CaMg₂Ni₂ (I4/mmm, No. 139) by DFT-LDA => unit cell volume 178.0 Å³, number of formula units Z 2
BaPtGaSnGe (Aem2, No. 39) by r2SCAN meta-GGA => cell volume 470.0 Å³, number of atoms in the cell 20
zinc telluride by DFT (PBEsol) => conventional cell volume (8 atoms) 222.3 Å³
Zr₂IrSn (Pmn2₁, No. 31) by r2SCAN meta-GGA => cell volume V (Z = 2) 168.6 Å³